According to vdW-DF-cx, PdPt2Co (P-1, #2) (remark: another spin order may be lower) has a magnetic moment of 2.77 μB/formula unit.
At the r²SCAN+U level, NiTlP3O9 (R3, #146) (remark: the magnetic order is undecided) shows a magnetic moment of 2.00 μB/formula unit.
At the r²SCAN+rVV10 level, OsZrCa3O7 (I4mm, #107) (remark: another spin order may be lower) shows a magnetic moment of 1.98 μB/formula unit.
According to HSE06+D3, Cs3K3GaSb3 (P63/mmc) has a magnetic moment of 0.00 μB/formula unit.
At the r²SCANh level, Ga16La8O35Se (C2/m, #12) shows a magnetic moment of 0.00 μB/formula unit.
According to optB88-vdW, ZnNi3 (I4/mmm) has a magnetic moment of 0.96 μB/formula unit.
At the r²SCAN level, YGeO (P4/nmm, #129) shows a magnetic moment of 0.00 μB/formula unit.
According to r²SCAN, Hg2AuI (P6/mmm, #191) has a magnetic moment of 0.00 μB/formula unit.
At the r²SCAN level, Ni3La2Si5 (Ibam, #72) shows a magnetic moment of 0.00 μB/formula unit.
According to r²SCAN+U, MoMnSr2O6 (R-3, #148) has a magnetic moment of 0.00 μB/formula unit.
At the r²SCAN+rVV10 level, SbSeS5 (P1) shows a magnetic moment of 0.00 μB/formula unit.
At the r²SCAN+rVV10 level, Cr2OSBr2 (Pmmn) (remark: another spin order may be lower) shows a magnetic moment of 6.0 μB/formula unit.